Calculated properties

## GeTe [No. 186]
HSE06, on the structure from r2SCAN+rVV10 results
electronic permittivity in HSE06: 7.62
lab value: GeTe (R3m): electronic permittivity = 36 (295 K)